DFT results

* Fe(SeO4)F [P-1]: r²SCAN+U average Bader charge of Fe 2.10 e, average Bader charge of Se 3.04 e, average Bader charge of O -1.10 e, average Bader charge of F -0.73 e
* YThOsGa [Amm2, orthorhombic]: DFT-r2SCAN reflectivity (450 nm) 53 %, reflectivity (550 nm) 56 %, reflectivity (633 nm) 55 %, reflectivity (650 nm) 56 %